Computed values

Calculations on ordered Ge0.75Si0.25O2 [P3221] with DFT (r2SCAN) (remark: signs depend on the cell's orientation) yield a piezoelectric strain constant d11 of -5.0 pC/N and a piezoelectric strain constant d14 of 3.0 pC/N. With DFT (r2SCAN), we obtain for LaMg2H7 [P41212] (remark: signs depend on the cell's orientation) a piezoelectric strain constant d14 of -1.3 pC/N. With r²SCAN+U and HSE06, we obtain for Na2Mn2O3 [P43212] (remark: signs depend on the cell's orientation) a piezoelectric strain constant d14 of 0.4 pC/N. Calculations on Ba6Nb2O11 [P1] with DFT (r2SCAN) (remark: signs depend on the cell's orientation) yield a piezoelectric strain constant d11 of 2.2 pC/N, a piezoelectric strain constant d12 of -1.7 pC/N, a piezoelectric strain constant d13 of -0.3 pC/N, a piezoelectric strain constant d14 of -0.1 pC/N, a piezoelectric strain constant d15 of 0.9 pC/N and a piezoelectric strain constant d16 of 2.7 pC/N.